According to DFT-PBEsol, orthorhombic Nb2Sn (Fmmm, No. 69) (remark: doubtful: it relaxed to a cell whose proportions differ from the given one's by over 8%) has a cell volume of 224.3 Å³ and a number of formula units Z of 4.
At the DFT (r2SCAN) level, Gd3InO (P-4m2) shows a cell volume (5 atoms) of 113.0 Å³.